First-principles data

orthorhombic Au2Mo3Ta in Amm2 was studied in EAM (force field) (remark: doubtful: it relaxed to a cell whose proportions differ from the given one's by over 8%), where its Debye temperature derived from elastic moduli equals 257.7 K. Within rMS-RPBEl, tetragonal Mn3N2 in I4/mmm (remark: not the ground state) is found to have a calculated bandgap of 0.00 eV. monoclinic Cr4Ga6Se15 in Cm was studied in r²SCAN shifted to the HSE06 gap, where its calculated excess of the optical onset over the energy gap equals 0.09 eV, its direct-transition absorption onset at α = 10 × 10⁴ cm⁻¹ equals 1.45 eV, its α_dir(589 nm) equals 7.4 per μm and its ideal PCE at 0.5 μm absorber thickness (direct transitions only) equals 20.9 %. Within HSE06, a pair made of Hf incorporated on the In sublattice and Si incorporated on the In sublattice (HfIn–SiIn) in bixbyite In2O3 (remark: shallow levels aren't counted) is found to have a lowest-energy charge state throughout the bandgap of 2 e. N incorporated on the Se sublattice (NSe) in monoclinic Cd2Mg2SeTe3 in C2 (growth conditions most conducive to defect formation) was studied in r²SCAN+rVV10 with HSE06 band edges (remark: further charges may be stable), where its ΔHf (EF = E_VBM + Eg/2) equals 1.71 eV. Within r²SCAN+rVV10, RbBeScTe3 in Cmcm is found to have a VB1–VB2 splitting of 0.20 eV. triclinic Cl8H2KMo in P-1 was studied in r²SCAN+U+rVV10, where its first-neighbor distance r(H–Cl) equals 1.31 Å, its first-neighbor distance r(Mo–Cl) equals 2.28 Å and its first-neighbor distance r(K–Cl) equals 3.11 Å. Sc4Co3Ru in P4/mmm (double counting: fixed, kelvin: 600) was studied in r²SCAN+DMFT at 600 K with a fixed double counting, paramagnetic, where its DMFT bandgap Eg in the PM phase equals 0.0 eV, its mass renormalisation factor within DMFT equals 1.25, its largest long-time local moment (z component, paramagnetic DMFT) equals 0.14 Bohr magnetons and its maximum instantaneous local moment along a single axis (DMFT) equals 1.38 Bohr magnetons. tetragonal Al3GaN4 in P-4m2 was studied in PBEsol, where its volume equals 10.7 Å^3/atom. A (11-20) slab of rhombohedral LaPSrTe in R3m was studied in the study of adsorption in HSE06+D4 (starting from r²SCAN's structures) (remark: at this coverage), where its ΔE_ads of H (HSE06-D4) equals 0.29 eV. Within r2SCAN, orthorhombic Cr5W in Cmmm is found to have a magnetisation μ0M of 0.016 T and a DOS spin polarization at EF of -5 %. Within r²SCAN+U, monoclinic F8MoV2 in C2/m is found to have a volume scaling exponent of the magnetic moment of 0.09 and a bulk modulus of 78.5 GPa.